DFT results

DFT (LDA) run on IrNaS2 (space group R3m) finished: cell volume (hexagonal axes, Z = 3) = 208.9 Å³
DFT-PBEsol run on Al6RuCo5 (space group Cmmm) finished: unit cell volume = 278.5 Å³, number of atoms in the cell = 24, volume per atom = 11.61 Å³
DFT-r2SCAN run on PbVNi2 (space group Pmmn) finished: volume of the conventional unit cell = 135.6 Å³, number of atoms in the cell = 8, volume per atom = 16.95 Å³
GFN1-xTB (tight binding) run on GeSi3 (space group R3m) finished: conventional cell volume (hexagonal axes) = 270.4 Å³, number of formula units Z = 3, volume per atom = 22.53 Å³